1. tetragonal SiNbN2 (I4_1/amd, No. 141): PBE cell volume 159.5 Å³, number of formula units Z 4, volume per atom 9.966 Å³
2. monoclinic RbPO3 (P2_1/c, No. 14): r²SCAN conventional cell volume (Z = 4) 331.8 Å³
3. cubic TlI: PET-MAD-S 1.6 (machine-learned potential) volume of the unit cell (2 atoms) 77.14 Å³, volume per atom 38.57 Å³
4. triclinic Sn2Zn7MgPb2O8 (P1, No. 1): r²SCAN+rVV10 volume of the conventional unit cell 310.8 Å³, number of formula units Z 1
5. alpha-PbO2-type SnO2: SevenNet-0 (machine-learned potential) unit cell volume 148.6 Å³, number of formula units Z 4
6. tetragonal FeYC (P4/nmm, No. 129): r²SCAN+rVV10 unit cell volume (6 atoms) 87.49 Å³, volume per atom 14.58 Å³
7. Ce2ReN3 (Immm): r²SCAN unit-cell volume (Z = 2) 168.8 Å³, volume per atom 14.07 Å³
8. orthorhombic VCuK2Te4 (Fddd, No. 70): r²SCAN+rVV10 volume of the unit cell 2090 Å³, number of formula units Z 8
9. tetragonal Ca4Cs4SbPAs2 (I4mm, No. 107): optPBE-vdW unit-cell volume 925.8 Å³, number of formula units Z 2, volume per atom 38.57 Å³
10. Ta8PdPt (P-1): r²SCAN unit cell volume 173.9 Å³, number of atoms in the cell 10, volume per atom 17.39 Å³
11. tetragonal NbTiCaBaO6 (P4mm, No. 99): PBE unit cell volume (10 atoms) 130.3 Å³, volume per atom 13.03 Å³
12. La3Co4Ni11 (Cmmm): r²SCAN volume of the unit cell (36 atoms) 513.7 Å³
13. trigonal Sc3Na5Se4 (P-3m1, No. 164): r²SCAN unit cell volume 333.0 Å³, number of atoms in the cell 12, volume per atom 27.75 Å³
14. Ta3In (P4/mmm): PBEsol conventional cell volume (4 atoms) 73.44 Å³, volume per atom 18.36 Å³
15. cubic GaNiMo2 (F-43m, No. 216): r²SCAN unit-cell volume (Z = 4) 226.6 Å³, volume per atom 14.16 Å³
16. Hf3N4 (C2/m): r²SCAN cell volume V (14 atoms) 182.1 Å³, volume per atom 13.01 Å³